First-principles data

Task: estimate the r2SCAN+U result for MgCd2PuO6 (R3).
Answer: electrons per atom (filled shells, O 2p) 4.9 and band centre from the valence band top (filled shells, O 2p) -2.46 eV

Task: estimate the r2SCAN+rVV10 result for C15H14BrNO (P1).
Answer: electrons per atom (filled shells, C 2p) 2.8, band centre from the valence band top (filled shells, C 2p) -5.23 eV, electrons per atom (filled shells, H 1s) 0.7, band centre from the valence band top (filled shells, H 1s) -6.00 eV, electrons per atom (filled shells, O 2p) 4.4 and band centre from the valence band top (filled shells, O 2p) -4.98 eV

Task: estimate the r²SCAN result for ZrCuSn2 (P4/nmm).
Answer: electrons per atom (filled shells, Sn 5p) 2.9 and band centre from the Fermi level (filled shells, Sn 5p) -3.13 eV

Q: What does r2SCAN+rVV10 give for CeSeCl (P21/c)?
A: The electrons per atom (filled shells, Ce 5d) is 1.7, the electrons per atom (filled shells, Ce 4f) is 1.2, the band centre from the valence band top (filled shells, Ce 4f) is -0.27 eV, the electrons per atom (filled shells, Se 4p) is 4.6, the band centre from the valence band top (filled shells, Se 4p) is -2.47 eV and the electrons per atom (filled shells, Cl 3p) is 5.4.

Q: What does r²SCAN give for Ca3U2PuN6 (C2/m, No. 12)?
A: The electrons per atom (filled shells, U 6d) is 1.9, the band centre from the Fermi level (filled shells, U 6d) is -3.98 eV, the electrons per atom (filled shells, U 5f) is 2.7, the band centre from the Fermi level (filled shells, U 5f) is -1.75 eV, the electrons per atom (filled shells, Pu 6d) is 1.6 and the band centre from the Fermi level (filled shells, Pu 6d) is -3.57 eV.

Task: estimate the r²SCAN result for La$_4$ZnSi$_3$ (Pmm2).
Answer: electrons per atom (filled shells, Si 3p) 2.9 and band centre from the Fermi level (filled shells, Si 3p) -2.37 eV

Q: What does r²SCAN give for LaBiO$_4$ (P2$_1$/c)?
A: The electrons per atom (filled shells, Bi 6p) is 1.1, the band centre from the valence band top (filled shells, Bi 6p) is -3.64 eV, the electrons per atom (filled shells, O 2p) is 4.9 and the band centre from the valence band top (filled shells, O 2p) is -1.55 eV.

Q: What does r²SCAN give for Na$_2$ZnSiO$_4$ (sodium zinc orthosilicate) (Pna2$_1$)?
A: The electrons per atom (filled shells, Zn 3d) is 9.9, the band centre from the valence band top (filled shells, Zn 3d) is -3.88 eV, the electrons per atom (filled shells, Si 3p) is 0.9, the band centre from the valence band top (filled shells, Si 3p) is -3.70 eV, the electrons per atom (filled shells, O 2p) is 5.3 and the band centre from the valence band top (filled shells, O 2p) is -2.23 eV.

Q: What does r²SCAN give for MnCoB (Pmma)?
A: The electrons per atom (filled shells, Mn 3d) is 5.7, the band centre from the Fermi level (filled shells, Mn 3d) is -2.59 eV, the electrons per atom (filled shells, Co 3d) is 7.8, the band centre from the Fermi level (filled shells, Co 3d) is -2.36 eV, the electrons per atom (filled shells, B 2p) is 2.8 and the band centre from the Fermi level (filled shells, B 2p) is -4.50 eV.

Q: What does r²SCAN give for Y2In2AlSn3 (Pmmm)?
A: The electrons per atom (filled shells, Al 3p) is 2.0, the band centre from the Fermi level (filled shells, Al 3p) is -3.20 eV, the electrons per atom (filled shells, Sn 5s) is 1.4, the band centre from the Fermi level (filled shells, Sn 5s) is -7.20 eV, the electrons per atom (filled shells, Sn 5p) is 2.5 and the band centre from the Fermi level (filled shells, Sn 5p) is -3.18 eV.

Task: estimate the r2SCAN+rVV10 result for C$_9$H$_{10}$N$_4$O$_2$S (P-1).
Answer: electrons per atom (filled shells, C 2p) 2.7, band centre from the valence band top (filled shells, C 2p) -5.41 eV, electrons per atom (filled shells, H 1s) 0.6, band centre from the valence band top (filled shells, H 1s) -6.55 eV, electrons per atom (filled shells, O 2p) 4.4 and band centre from the valence band top (filled shells, O 2p) -4.29 eV

Q: What does r2SCAN+rVV10 give for Rb$_4$IrSbCl$_{12}$ (P4/mmm)?
A: The electrons per atom (filled shells, Rb 4p) is 6.0, the band centre from the Fermi level (filled shells, Rb 4p) is -10.10 eV, the electrons per atom (filled shells, Ir 5d) is 7.3, the band centre from the Fermi level (filled shells, Ir 5d) is -2.35 eV, the electrons per atom (filled shells, Sb 5s) is 1.0 and the band centre from the Fermi level (filled shells, Sb 5s) is -9.95 eV.

Task: estimate the r²SCAN result for TiTa$_5$C$_6$ (C2/m).
Answer: electrons per atom (filled shells, Ti 3d) 2.7, band centre from the Fermi level (filled shells, Ti 3d) -3.96 eV, electrons per atom (filled shells, Ta 5d) 3.7, electrons per atom (filled shells, C 2p) 3.4 and band centre from the Fermi level (filled shells, C 2p) -4.78 eV

Task: estimate the r²SCAN result for Mn$_2$Pd$_8$Te (Immm).
Answer: electrons per atom (filled shells, Te 5p) 3.9 and band centre from the Fermi level (filled shells, Te 5p) -5.44 eV

Q: What does r2SCAN+U give for MnSc$_2$CrO$_6$ (P2$_1$/c)?
A: The electrons per atom (filled shells, O 2p) is 5.0 and the band centre from the valence band top (filled shells, O 2p) is -3.47 eV.

Q: What does r²SCAN give for Sc$_3$FeCo$_2$ (P4/mmm)?
A: The electrons per atom (filled shells, Sc 3d) is 2.0, the band centre from the Fermi level (filled shells, Sc 3d) is -1.69 eV, the electrons per atom (filled shells, Fe 3d) is 6.7, the band centre from the Fermi level (filled shells, Fe 3d) is -2.51 eV, the electrons per atom (filled shells, Co 3d) is 7.9 and the band centre from the Fermi level (filled shells, Co 3d) is -1.73 eV.

Task: estimate the r2SCAN+rVV10 result for La2AgInSe5 (Cmc21).
Answer: electrons per atom (filled shells, Ag 4d) 9.8, band centre from the valence band top (filled shells, Ag 4d) -3.40 eV, electrons per atom (filled shells, La 5d) 1.8, electrons per atom (filled shells, La 4f) 0.2, band centre from the valence band top (filled shells, La 4f) -1.45 eV and electrons per atom (filled shells, In 5s) 1.0

Task: estimate the r²SCAN result for Rh$_2$MnSi (P4/mmm).
Answer: electrons per atom (filled shells, Rh 4d) 8.4, band centre from the Fermi level (filled shells, Rh 4d) -3.51 eV, electrons per atom (filled shells, Mn 3d) 5.5, band centre from the Fermi level (filled shells, Mn 3d) -3.15 eV, electrons per atom (filled shells, Si 3p) 2.8 and band centre from the Fermi level (filled shells, Si 3p) -5.17 eV

Q: What does r²SCAN give for Pd$_4$Zn$_2$GaSn (P4/mmm)?
A: The electrons per atom (filled shells, Pd 4d) is 9.4, the band centre from the Fermi level (filled shells, Pd 4d) is -3.52 eV, the electrons per atom (filled shells, Zn 3d) is 10, the band centre from the Fermi level (filled shells, Zn 3d) is -7.76 eV, the electrons per atom (filled shells, Ga 4s) is 1.2 and the band centre from the Fermi level (filled shells, Ga 4s) is -7.50 eV.

Q: What does r²SCAN give for Ti$_2$BiS (R-3m)?
A: The electrons per atom (filled shells, S 3p) is 4.5 and the band centre from the Fermi level (filled shells, S 3p) is -6.28 eV.

Task: estimate the r2SCAN+U result for TlNiInF$_6$ (P312).
Answer: electrons per atom (filled shells, Tl 6s) 1.9, band centre from the valence band top (filled shells, Tl 6s) -1.56 eV, electrons per atom (filled shells, Tl 6p) 0.3, band centre from the valence band top (filled shells, Tl 6p) -3.19 eV, electrons per atom (filled shells, Ni 3d) 8.1 and band centre from the valence band top (filled shells, Ni 3d) -1.98 eV

Task: estimate the r2SCAN+rVV10 result for Sr$_6$TeSe$_2$S$_3$ (C2/m).
Answer: electrons per atom (filled shells, S 3p) 5.5 and band centre from the valence band top (filled shells, S 3p) -1.77 eV

Task: estimate the r²SCAN result for MnRh$_6$Ga$_5$ (Cmmm).
Answer: electrons per atom (filled shells, Ga 4p) 2.1 and band centre from the Fermi level (filled shells, Ga 4p) -4.65 eV

Task: estimate the r²SCAN result for MgAg$_9$In$_2$ (P4/mmm).
Answer: electrons per atom (filled shells, Ag 4d) 9.8, band centre from the Fermi level (filled shells, Ag 4d) -5.11 eV, electrons per atom (filled shells, In 5s) 1.4, band centre from the Fermi level (filled shells, In 5s) -5.93 eV, electrons per atom (filled shells, In 5p) 2.6 and band centre from the Fermi level (filled shells, In 5p) -3.32 eV

Task: estimate the r2SCAN+rVV10 result for K$_3$La$_2$AcS$_6$ (C2/m).
Answer: electrons per atom (filled shells, Ac 5f) 0.5, band centre from the valence band top (filled shells, Ac 5f) -1.68 eV, electrons per atom (filled shells, S 3p) 4.9 and band centre from the valence band top (filled shells, S 3p) -0.88 eV

Q: What does r²SCAN give for NaEu(SO4)2 (P21/m)?
A: The electrons per atom (filled shells, Eu 5d) is 1.1, the band centre from the valence band top (filled shells, Eu 5d) is -4.08 eV, the electrons per atom (filled shells, Eu 4f) is 6.2, the band centre from the valence band top (filled shells, Eu 4f) is -0.96 eV, the electrons per atom (filled shells, S 3p) is 1.2 and the band centre from the valence band top (filled shells, S 3p) is -6.17 eV.

Task: estimate the r²SCAN result for PdBe$_4$Al (F-43m).
Answer: electrons per atom (filled shells, Pd 4d) 9.1, band centre from the Fermi level (filled shells, Pd 4d) -4.99 eV, electrons per atom (filled shells, Al 3p) 1.7 and band centre from the Fermi level (filled shells, Al 3p) -5.43 eV

Q: What does r²SCAN give for Cd2RuF8 (C2/m, No. 12)?
A: The electrons per atom (filled shells, Cd 4d) is 9.9, the band centre from the valence band top (filled shells, Cd 4d) is -7.26 eV, the electrons per atom (filled shells, Ru 4d) is 5.5, the band centre from the valence band top (filled shells, Ru 4d) is -3.93 eV, the electrons per atom (filled shells, F 2p) is 5.6 and the band centre from the valence band top (filled shells, F 2p) is -4.55 eV.

Q: What does r²SCAN give for LiSmGe$_2$ (Pnma)?
A: The electrons per atom (filled shells, Sm 5d) is 2.2, the band centre from the Fermi level (filled shells, Sm 5d) is -2.57 eV, the electrons per atom (filled shells, Ge 4s) is 1.4, the band centre from the Fermi level (filled shells, Ge 4s) is -8.95 eV, the electrons per atom (filled shells, Ge 4p) is 3.0 and the band centre from the Fermi level (filled shells, Ge 4p) is -3.03 eV.

Task: estimate the r²SCAN result for VMo$_4$ (R-3m).
Answer: electrons per atom (filled shells, V 3d) 3.8, band centre from the Fermi level (filled shells, V 3d) -1.91 eV, electrons per atom (filled shells, Mo 4d) 5.2 and band centre from the Fermi level (filled shells, Mo 4d) -2.75 eV

Q: What does r²SCAN give for Y$_2$InSn (P2$_1$/m)?
A: The electrons per atom (filled shells, Sn 5s) is 1.3, the band centre from the Fermi level (filled shells, Sn 5s) is -7.57 eV, the electrons per atom (filled shells, Sn 5p) is 3.0 and the band centre from the Fermi level (filled shells, Sn 5p) is -2.33 eV.

Q: What does r2SCAN+rVV10 give for HgReO4 (P21/c)?
A: The electrons per atom (filled shells, Hg 5d) is 9.9, the band centre from the valence band top (filled shells, Hg 5d) is -4.61 eV, the electrons per atom (filled shells, Re 5d) is 3.9, the band centre from the valence band top (filled shells, Re 5d) is -4.96 eV, the electrons per atom (filled shells, O 2p) is 4.7 and the band centre from the valence band top (filled shells, O 2p) is -2.86 eV.